DFT results

With r2SCAN+rVV10, we obtain for PtSnTe (Pmn2$_1$) a D$_{calc}$ of 10.20 g/cm3, an E$_{coh}$ of 4.59 eV/atom and an electronic density of states at the Fermi level N(E$_F$) of 0.129 per eV per atom.
With r2SCAN+rVV10, we obtain for BeSO$_4$ (beryllium sulphate) (P$\bar{4}$3n) a D$_{calc}$ of 2.05 g/cm3, a decomposition energy (negative if stable) of 27 meV atom⁻¹ and an E$_{coh}$ of 5.05 eV/atom. When BeSO4 (tetragonal, I-4) is measured, the density is 2.443 g/cm³ (298 K).
With r2SCAN+U, we obtain for NiFeF$_6$ (P$\bar{1}$) a D$_{calc}$ of 4.08 g/cm3.
Calculations on half-Heusler HfCoBi with r2SCAN+rVV10 yield a D$_{calc}$ of 12.89 g/cm3, a decomposition energy (negative if stable) of -66 meV atom⁻¹ and an E$_{coh}$ of 5.08 eV/atom.